compound  space group  functional  remark  result
CsSb4O6I  P6/mmm  r2SCAN+rVV10  -  total magnetic moment 0.00 μB per formula unit
FeGaAl  Pmmm  rMS-RPBEl  other calculations of this phase find no net moment  total magnetic moment 0.62 μB/formula unit
tetragonal Ruddlesden-Popper Sr3Hf2O7  I4/mmm  HSE06+D3  -  net moment 0.00 μB/formula unit
barium cobaltite  Cmcm  HISS  other calculations of this phase find no net moment  total spin moment per formula unit 3.0 μB
BiSb2Te4  R-3m  optB86b-vdW  -  total spin moment 0.00 μB per formula unit
YFe2B  P6222  PBE  another spin order may be lower  total magnetic moment 3.28 μB/formula unit
MnFeAl4  P4/mmm  HSE06  doubtful: the run may have ended in a false, metastable or unconverged electronic or spin state; other calculations of this phase find no net moment  magnetic moment 1.00 μB/formula unit
BaMnNiP2  I-4m2  r2SCAN  -  total spin moment 3.0 μB per formula unit
Sr2NbVO6  C2/m  r2SCAN+U  -  net magnetic moment 0.00 μB per formula unit
K7Ba5Cu7O12  Amm2  r2SCAN+U  -  net moment m per formula unit 0.00 μB
MgNiIr  Imma  r2SCAN  the magnetic order is undecided  magnetic moment 0.1 μB per formula unit
Ba2Mg14Ru3  R-3m  r2SCAN  -  magnetic moment 3.74 μB per formula unit
V3In2Sn5  P-1  r2SCAN  -  total magnetic moment 0.00 μB per formula unit
Fe6GaCd  P4/mmm  PBEsol  another spin order may be lower  total moment μ_tot 14.30 μB per formula unit
LaAgNb4O12  Pm  r2SCAN  -  net moment per formula unit 0.00 μB
La3Ag3Bi4  I-43d  r2SCAN+rVV10  -  net moment per formula unit 0.00 μB
CuIn17Sb6S36  Pm  HSEsol  -  net moment m per formula unit 0.00 μB
Sm5Ag2Sb  I4/mcm  r2SCAN+rVV10  4f moments left out  magnetic moment 0.00 μB per formula unit
Ag2BeSiSe4  I-4  r2SCAN  -  total spin moment 0.00 μB per formula unit
Ba4Ru3O10  Cmce  revPBE  in its own antiferromagnetic order  total magnetic moment 0.00 μB per formula unit
Gd3Y3Fe23  R3m  r2SCAN  -  total magnetic moment 31.95 μB/formula unit
KSc2InSe4  P-6m2  r2SCAN+rVV10  -  net moment 0.00 μB/formula unit
platinum digermanide  Cmce  r2SCAN  -  magnetic moment 0.00 μB per formula unit
FeNiO2  P3m1  revPBE  another spin order may be lower  magnetic moment per formula unit 6.0 μB
YMn6Sn4Ge2  P6/mmm  PBEsol  other calculations of this phase find no net moment  magnetic moment 12.30 μB/formula unit
LaTeF  P63/mmc  r2SCAN+rVV10  -  total magnetic moment per formula unit 0.00 μB
SmRh2In  Fm-3m  PBE  4f moments left out  total moment μ_tot 0.00 μB per formula unit
CoFe7  Fm-3m  HSE06  another spin order may be lower  magnetic moment 23.39 μB per formula unit
TlBa2CuHgO5  I4mm  r2SCAN  -  net moment per formula unit 0.00 μB
CoO  R3m  LDA  -  net moment per formula unit 0.00 μB
strontium cobalt vanadate  I41cd  r2SCAN+U  -  total spin moment 0.00 μB/formula unit
CuScSeS  C2/m  r2SCAN  -  total magnetic moment 0.00 μB/formula unit